Simulation summary

## geikielite (TiMgO₃) (R3̄), (101̄4)-oriented surface
r2SCAN+rVV10 results
remark: about 1.6 eV less on a face of like energy
surface electron affinity χ from a semilocal functional: 3.62 eV
surface ionisation energy I at the semilocal level: 7.69 eV

## MgCs₄S₃(100) surface (P2₁)
r2SCAN+rVV10 results
surface electron affinity χ from a semilocal functional: -0.13 eV
surface ionisation energy I at the semilocal level: 2.72 eV